Simulation summary

Calculations on In3Y5 (P6_3/mcm) with DFT-r2SCAN yield a volume of the unit cell of 470.9 Å³ and a number of atoms in the cell of 16.

With DFT-HSE06, we obtain for vanadium monoboride (Pnma) a volume of the unit cell (Z = 4) of 70.67 Å³.

Calculations on NpCeN2Te (I4mm) with DFT-r2SCAN yield a volume of the unit cell of 202.2 Å³, a number of formula units Z of 2 and a volume per atom of 20.22 Å³.

Calculations on Co5RbS8 (C2/m) with DFT-r2SCAN yield a volume of the unit cell of 457.8 Å³, a number of formula units Z of 2 and a volume per atom of 16.35 Å³.

With DFT-PBE, we obtain for Pd2Hf3Si3 (Cmcm) a volume of the unit cell of 532.1 Å³, a number of atoms in the cell of 32 and a volume per atom of 16.63 Å³.

Calculations on Sn2Hf (P6_422) with DFT-PBEsol yield a volume of the unit cell (Z = 3) of 195.4 Å³.

Calculations on U2O2Te (P-3m1) with DFT-r2SCAN yield a volume of the unit cell (Z = 1) of 102.7 Å³.

With DFT-PBEsol, we obtain for ZrInGa2 (I-4m2) a volume of the unit cell (8 atoms) of 147.8 Å³.

With r²SCAN+U, we obtain for FeAg2O4 (Pnma) a volume of the unit cell (28 atoms) of 355.0 Å³ and a volume per atom of 12.68 Å³.

Calculations on PuPt4Au (F-43m) with DFT-r2SCAN yield a volume of the unit cell (24 atoms) of 429.4 Å³.

With DFT-r2SCAN, we obtain for BaScHf2N4 (P4/nmm) a volume of the unit cell (Z = 2) of 240.6 Å³.

Calculations on ScCu3Ga2 (P-3m1) with DFT-r2SCAN yield a volume of the unit cell (6 atoms) of 87.36 Å³ and a volume per atom of 14.56 Å³.

With DFT-PBEsol, we obtain for SnZrY (P4/nmm) a volume of the unit cell (Z = 2) of 151.7 Å³ and a volume per atom of 25.29 Å³.

With r²SCAN+rVV10, we obtain for ScAgLa2Te5 (Cmc2_1) a volume of the unit cell of 1081 Å³ and a number of atoms in the cell of 36.

Calculations on Ni3Ru4 (C2/m) with MACE-MPA-0 (machine-learned potential) yield a volume of the unit cell (14 atoms) of 178.3 Å³.

Calculations on α-tetraselenium tetranitride with r²SCAN+rVV10 yield a volume of the unit cell of 579.5 Å³ and a number of formula units Z of 4.